* orthorhombic Ba$_3$Sb$_2$F (space group Cmcm, No. 63): r2SCAN+rVV10 density of states at the Fermi level 0.27 per eV per atom
* Na2ScBiS4 (space group P2/m): MACE-MPA-0 (machine-learned potential) average volume per atom 23 Å³/atom
* triclinic Cd$_2$B$_2$O$_5$ (cadmium pyroborate) (space group P$\bar{1}$, No. 2), Mn replacing Cd, lattice site 2i, frac. coords [0.25, 0.78, 0.63]: r2SCAN with HSE06 band edges (2+/+) CTL above the VBM 0.91 eV, (2+/+) CTL below the CBM 3.44 eV, (+/0) CTL above the VBM 2.29 eV, donor ionization energy (+/0) 2.07 eV
* monoclinic Sn$_3$AsTeSe (space group P2$_1$/m, No. 11): r2SCAN+rVV10 resistivity × MFP, worst axis 52.1 ×10⁻¹⁶ Ω m²
* orthorhombic Sc$_2$MnCuSi$_4$ (space group Amm2, No. 38), (001) in-plane biaxial strain of -2.4%: PBEsol D(E) averaged from about 0.2 eV below to about 0.2 eV above E$_F$ 0.543 states/eV per atom, strain energy 18.26 meV per atom, direction-averaged in-plane stress σ$_{ip}$ (positive for tension) -8.604 GPa
* orthorhombic K$_2$SnO$_2$ (space group P2$_1$2$_1$2$_1$, No. 19), at T = 300 K: r2SCAN κ$_L$ ∥ a (within one 100 nm grain) 1.1 W/m-K, phonon thermal conductivity in the b direction inside one 100 nm grain 1.1 W/m-K, single-grain lattice thermal conductivity κ$_l$ (c axis, 100 nm grain) 0.66 W/m-K
* hexagonal DyZnAl (space group P6$_3$/mmc, No. 194): r2SCAN average Bader volume per Dy atom 18.0 Å3, average Bader volume per Zn atom 24.3 Å3, average Bader volume per Al atom 19.1 Å3
* cubic ceria, at T = 300 K: r2SCAN cubic anharmonicity of the forces at classical thermal amplitudes as a percentage of the harmonic term 12, percentage contribution of four-phonon processes to the scattering of heat-carrying phonons 5, coherence contribution to lattice thermal conductivity in percent 4
* trigonal HgInTeI (space group P3m1, No. 156): r2SCAN+rVV10 electron effective mass m$_n$* (density of states) 0.15 m0, effective density of states in the conduction band at 300 K 1.4e+18 per cm³, energy separation to the next conduction band 1.73 eV, m$_h$* 0.39 m0, valence-band density-of-states effective mass 1.1 m0, VB effective density of states at 300 K 3.1e+19 per cm³
* HfNbAs (space group Pnma): r2SCAN magnitude of e²qQ/h at the Nb site 41.3 MHz, highest NQR transition frequency for Nb 6.79 MHz, V$_{zz}$ at the As nucleus 5.91 ×10²¹ V/m², η of the EFG at As 0.02, magnitude of e²qQ/h at the As site 44.5 MHz, highest NQR transition frequency for As 22.2 MHz
* cubic La$_4$Te$_3$ (space group I$\bar{4}$3d, No. 220): r2SCAN+rVV10 average Bader volume per La atom 26.1 Å3, average Bader volume per Te atom 38.7 Å3
* trigonal ZrCo$_2$P$_2$ (space group P$\bar{3}$m1, No. 164), ε_[11$\bar{2}$0] = +1%, uniaxial: PBEsol+DMFT largest paramagnetic-state d-shell local moment at long times 0.137 μ_B, largest instantaneous d-shell magnetic moment 1.385 μ_B, quasiparticle mass enhancement 1/Z 1.235